Calculated properties

InSb2S4F(001) (No. 12) (top layer SbS, then S, from the bulk band edges) was studied in HSE, where its surface electron affinity equals 3.7 eV.
Within r²SCAN+U, double perovskite Ca2CoTeO6(11-2) (top layer 0.5 O (out of 2 O), then half a plane of CoTe, 1.5 O (out of 2 O) and O, from the bulk band edges) is found to have a surface electron affinity of 2.9 eV.